Formula  Symmetry  Theory  Result
tetragonal TiV5Mo2  I4/mmm  r2SCAN  interband ε2 (0.5 eV) 77; interband ε2 (0.75 eV) 50; interband ε2 (1 eV) 39; interband ε2 (1.25 eV) 26; interband ε2 (1.5 eV) 23; interband ε2 (2 eV) 22
hexagonal BaRh3B2  P6/mmm  r2SCAN  interband ε2 (3 eV) 11; interband ε2 (5 eV) 6.7
Mg4PtZn3  P4/mmm  r2SCAN  interband ε2 (3 eV) 6.1; interband ε2 (5 eV) 2.3
Sc3Pd2AuIn3  P-62m  r2SCAN  interband ε2 (3 eV) 13; interband ε2 (5 eV) 7.9
tetragonal V2FeNi  P4/mmm  r2SCAN  interband ε2 (3 eV) 20; interband ε2 (5 eV) 9.2
tetragonal La2Au3Al4Sn  P-4m2  r2SCAN  interband ε2 (0.5 eV) 57; interband ε2 (0.75 eV) 32; interband ε2 (1 eV) 26; interband ε2 (1.25 eV) 18; interband ε2 (1.5 eV) 17; interband ε2 (2 eV) 20
hexagonal ErGa2  P6/mmm  r2SCAN  interband ε2 (3 eV) 14; interband ε2 (5 eV) 9.8
tetragonal La2Cu3ZnGe4  P-4m2  r2SCAN  interband ε2 (3 eV) 15; interband ε2 (5 eV) 8.2